{"formula": "ZnPd2Mo", "sg": "P4/mmm", "xc": "r²SCAN", "bandwidth of hyperbolic dispersion [eV]": 0.00, "mean imaginary dielectric constant ε₂ due to interband transitions at wavelengths of 800 to 2500 nm": 64}